{"compound": "MnK2Te2", "space_group": "Ibam", "method": "r²SCAN+rVV10", "magnetic moment [μB/atom]": 0.00}
{"compound": "Au6Pd5Cr", "space_group": "Immm", "method": "PBEsol", "remark": "not the ground state", "magnetic moment [μB/atom]": 0.33}
{"compound": "Hf3V7CrAl", "space_group": "P3m1", "method": "r2SCAN", "remark": "the magnetic order is undecided", "magnetic moment [μB/atom]": 0.00}
{"compound": "La2Ni3RhSi4", "space_group": "P-4m2", "method": "r2SCAN", "magnetic moment [μB/atom]": 0.00}